DFT results

Compound & Symmetry & Theory & Result \\
\hline
diamond-cubic germanium & Fd-3m, cubic & BLYP & volume of the unit cell (8 atoms) 207.7 Å³ \\
tetragonal AuLiO8Re2 & I-4, tetragonal & GGA-PBEsol & volume of the unit cell 313.3 Å³; number of atoms in the cell 24 \\
antiperovskite BiCa3N & Pm-3m, cubic & LDA & volume of the unit cell 109.9 Å³; number of formula units Z 1; volume per atom 21.98 Å³ \\
orthorhombic CoCu5Pd3 & Imm2, orthorhombic & EAM (force field) & volume of the unit cell (Z = 2) 232.2 Å³; volume per atom 12.90 Å³ \\